Formula	Symmetry	Theory	Result
CaPtP	Pmc21	PBEsol	unit cell volume (Z = 4) 232.1 Å³; volume per atom 19.34 Å³
monoclinic C$_7$H$_6$O$_2$	P2$_1$/c	r2SCAN+rVV10	unit cell volume (Z = 4) 550.8 Å³; volume per atom 9.180 Å³
quartz-type GeO$_2$	-	PBE	unit cell volume 129.6 Å³; number of atoms in the cell 9
Mg2InBi	P21/m	r2SCAN+rVV10	unit cell volume (8 atoms) 202.1 Å³
rhombohedral AlSc$_3$O$_6$	R3	PBE	unit cell volume (hexagonal axes) 329.5 Å³; number of atoms in the cell 30; volume per atom 10.98 Å³
tetragonal AlNiPt$_2$	P4/mmm	optB86b-vdW	unit cell volume 54.54 Å³; number of atoms in the cell 4
hexagonal Nb$_{12}$Al$_5$SiC$_6$	P-62m	MS0	unit cell volume (24 atoms) 343.7 Å³; volume per atom 14.32 Å³
monoclinic Y$_6$S$_{11}$	P2/c	r2SCAN+rVV10	unit cell volume 719.1 Å³; number of atoms in the cell 34
cubic FrPbF$_3$	Pm-3m	MS-PBEl	unit cell volume (5 atoms) 119.8 Å³
rhombohedral Sn$_2$SiC	R3m	LDA	unit cell volume (hexagonal axes) 228.4 Å³; number of atoms in the cell 12; volume per atom 19.03 Å³
monoclinic Ba$_3$Pb$_3$Nb$_4$S$_{16}$	C2/m	PBEsol	unit cell volume (52 atoms) 1415 Å³
Sr2CoOsO6	I4/m	r2SCAN	unit cell volume 242.2 Å³; number of formula units Z 2